Simulation summary

Calculations on GeI₆Pb₂ (space group R-3m, No. 166) with r²SCAN+rVV10 yield a hole effective mass m_h* in the (001) plane of 1.9 m_e and a hole effective mass along c of 1.9 m_e.

With r2SCAN, we obtain for CrHO₂ (space group Cc, No. 9) a computed maximum gap around the Fermi energy of 2.624 eV and a computed HOMO-LUMO gap of 2.624 eV. As measured, CrHO2 (phase not stated) has an optical gap of 3.0 eV (n-type inner layer of passive film on Cr, pH 8.5 buffer, photocurrent spectroscopy).

Calculations on CeRhAs (space group Pnma) with r2SCAN yield an energy above the convex hull of 0.0 meV per atom, a cohesive energy of 5.35 eV per atom and a mass density of 8.69 g cm⁻³.

With r2SCAN, we obtain for Co₃Zr₂ (space group Fdd2, No. 43) a bare plasma frequency ω_pl of 1.30 eV, a square root of the mean-square Fermi velocity of 1.09 ×10⁵ m/s, a ρλ of 33.9 ×10⁻¹⁶ Ω m², an ω_p,min of 1.16 eV, a largest principal plasma frequency of 1.42 eV and a ρλ product along the best axis of 29.6 ×10⁻¹⁶ Ω m².

Calculations on free holes in AlLaO₄Sr (space group I4mm, No. 107) with HSE06 + SOC yield a thermopower at 300 K for a doping level of 1e+18 cm⁻³ of 693 μV/K, a thermopower at 300 K for a doping level of 1e+19 cm⁻³ of 495 μV/K, a thermopower at 300 K for a doping level of 1e+20 cm⁻³ of 303 μV/K and a thermopower at 300 K for a doping level of 1e+21 cm⁻³ of 136 μV/K.

Calculations on AsCuNa₂ (space group Cmcm, No. 63) with r2SCAN yield an effective electron mass in the c direction of 0.13 m_e, an effective electron mass in the b direction of 0.79 m_e and an electron effective mass along a of 1.0 m_e.

Calculations on Bi₂O₂Se₃Sr₂ (space group C2/m, No. 12) with r2SCAN yield a mean net atomic charge of Sr from Bader analysis of 1.59 e, a mean net atomic charge of Bi from Bader analysis of 1.36 e, a mean net atomic charge of O from Bader analysis of -1.34 e and a mean net atomic charge of Se from Bader analysis of -1.07 e.

Calculations on Ag₃F₈Ru (space group C222, No. 21) with r2SCAN (remark: has imaginary modes; without LO-TO splitting) yield a highest-frequency Γ mode without LO–TO splitting of 613 cm-1.

Calculations on antifluorite ORb₂ (space group Fm-3m, No. 225) with r²SCAN+rVV10 and r²SCAN yield a Raman shift Δν̃ of the most intense peak of 113 cm-1, a percentage contribution of the strongest mode to the total integrated Raman intensity of 100, a Raman scattering efficiency of the most intense mode of 120 ×10⁻⁹ per cm per sr, a total Raman scattering efficiency of 120 ×10⁻⁹ per cm per sr and a mean optical dielectric constant of 3.25.

With HSE06, we obtain for Pd₅Zn₄Zr(101) (space group P4/mmm, No. 123) (film thickness 11.8 Å) (remark: doubtful) a work function Φ of 4.10 eV.

With r2SCAN, we obtain for Ca2TiIr3 (space group P63/mmc) a shear modulus of 51.4 GPa, a Young's modulus of elasticity of 138 GPa, a transverse contraction ratio of 0.34, a mass density of 10.8 g cm⁻³, a modulus of hydrostatic compression of 147 GPa and a universal anisotropy index (5G_V/G_R + K_V/K_R − 6) of 0.87.

Calculations on cubic perovskite BaNbO₃ with r2SCAN yield a bare Drude plasma energy of 4.67 eV, a lowest plasmon energy ħω_pl of 2.12 eV, an above-plasmon transparency window width of 0.56 eV, a plasmonic quality factor −ε_1/ε_2 at 633 nm of 3.3, a solar absorptance α_s (opaque) of 38 % and a daylight transmittance of a 10 nm film of 97 %.

Calculations on P4/nmm BaHCl(001) on P4/nmm BaHBr(001), fit 2 with r²SCAN+rVV10 yield an ideal work of separation of 0.197 J/m^2, a minimum atom–atom distance between film and substrate of 3.42 Å and an interface dipole of 0.200 eV.

With r²SCAN+rVV10, we obtain for a-Al–B–Mg–O (17.2 at.% Al, 15.5 at.% B, 9.2 at.% Mg and 58.2 at.% O) (remark: a learned potential made the glass) an electronic contribution to the dielectric constant of 2.56 and a static dielectric constant of 7.18.

Calculations on electrons in SrSnTe2 (space group P4/mmm) with r²SCAN + SOC (remark: The undoped crystal's own electrons and holes change the coefficient by 10 μV/K or more up to 10¹⁸ per cm³ at 600 K and up to 10¹⁹ at 900 K, and the second set's often at heavier doping and lower temperature too. Those values hang on the gap, and on giving electrons and holes the same relaxation time. r2SCAN usually makes a gap too narrow. HSE06 gives these bands a gap of 0.50 eV) yield a thermopower at 900 K for a doping level of 1e+18 cm⁻³ of -49 μV/K, a thermopower at 900 K for a doping level of 1e+19 cm⁻³ of -313 μV/K, a thermopower at 900 K for a doping level of 1e+20 cm⁻³ of -219 μV/K and a thermopower at 900 K for a doping level of 1e+21 cm⁻³ of -123 μV/K.

Calculations on AuCs₂F (space group R-3m, No. 166) with r²SCAN-L yield a computed bandgap of 2.61 eV.

Calculations on inverse spinel NiFe2O4 (space group Imma) (gap: HSE06, wavelength: 589, thickness: 500) with r²SCAN+U with independent particles and HSE06's gap, at 589 nm yield an index of refraction at λ = 589 nm (if hν is below the direct bandgap) of 2.39 and a Δn at 589 nm (for hν < direct E_g) of 0.095.

With r2SCAN, we obtain for ordered Mg₀.₅Zn₀.₅S (space group P-4m2, No. 115) (at 300 kelvin) a lattice thermal conductivity along the a axis within a single 100 nm grain of 10 W/m-K, a lattice thermal conductivity κ_L of an individual 100 nm crystallite along the b axis of 10 W/m-K and an intragranular κ_lat along the c axis (grain size 100 nm) of 6.0 W/m-K.

With PBEsol, we obtain for β-BW (space group Cmcm, No. 63) (+1.2% uniaxial strain parallel to [010]) a lowest zone-centre optic mode frequency (negative when imaginary) of 147.0 cm-1.

Calculations on AuCuMnRh (space group I-4m2, No. 119) with r2SCAN yield an enthalpy of formation of -0.21 eV per atom.

With HSE06+D3, we obtain for PoSe2 (space group C2/m) a net magnetic moment μ of 0.00 μB per atom.

Calculations on YSc5AlN7 (space group R3m) (-3% uniaxial strain along [1-100]) with r2SCAN yield a lowest zone-centre optic mode frequency (negative when imaginary) of 86.26 cm-1.

Calculations on GaRh₂Th (space group P6₃/mmc, No. 194) with r2SCAN yield a real part ε_1 of the complex permittivity for 633 nm light of 3.0 and an imaginary permittivity ε″ at 633 nm of 19.

Calculations on VMnSe5 (space group P21/m) with PBEsol+DMFT yield a maximum long-time d-shell magnetic moment in the paramagnetic phase of 3.169 Bohr magnetons and a maximum instantaneous local moment of a d shell of 3.401 Bohr magnetons.